Simulation summary

Compound	Space group	Case	Method	(001) out-of-plane strain [%]
ZrAu4 intermetallic	I4/m	(001)-plane biaxial strain: -1%	r2SCAN meta-GGA	1.565
NiIn5 intermetallic	I4/mcm	(001)-plane biaxial strain: -0.75%	r2SCAN meta-GGA	0.876
ordered Sn0.125Si0.875	I-42m	(001)-plane biaxial strain: -3%	r2SCAN meta-GGA	2.267
Au1 La2 Li1 O2 Te2	P-4m2	(001)-plane biaxial strain: +1.5%	r2SCAN meta-GGA	-1.732